DFT results

As8Te3 (space group R-3m, no. 166)
functional: r2SCAN+rVV10
absorption cross section per unit volume of a small sphere in water from 400 to 700 nm: 6.8 μm²/μm³
absorption cross section per unit volume of a small sphere in water from 700 to 1350 nm: 2.2 μm²/μm³